First-principles data

Crystal  Theory  Remark  Harmonic heat capacity at 100 K [J/(g K)]  Harmonic heat capacity at 150 K [J/(g K)]  Harmonic heat capacity at 200 K [J/(g K)]  Harmonic heat capacity at 250 K [J/(g K)]  Harmonic heat capacity at 300 K [J/(g K)]  Harmonic heat capacity at 400 K [J/(g K)]
melt-quenched amorphous Ge$_{0.28}$Se$_{0.2}$S$_{0.52}$  r²SCAN+rVV10  a learned potential made the glass  0.256  0.331  0.377  0.405  0.423  0.443
melt-quenched amorphous Si$_{0.63}$B$_{0.19}$P$_{0.1}$La$_{0.08}$O$_{1.915}$  r²SCAN+rVV10  a learned potential made the glass  0.257  0.386  0.496  0.588  0.666  0.788